With DFT-r2SCAN, we obtain for Ga6AsP5 (space group C222) (+1.6% uniaxial strain along [010]) a longest Ga–X distance (X = first-shell neighbor) of 2.432 Å and an average transverse strain of -0.469 %.